Simulation summary

CaHF13As2 (P21/c, monoclinic) by DFT (r2SCAN) → electron band mass 1.10 m_0
Sr2Co(CO3)F5 (P21/c) by r2SCAN+U → electron band mass 38.00 m_0
SrCaNI (P-3m1) by DFT-PBEsol → electron band mass 0.67 m_0
C16H20N2OS (P-1, triclinic) by r2SCAN+rVV10 → electron band mass 8.70 m_0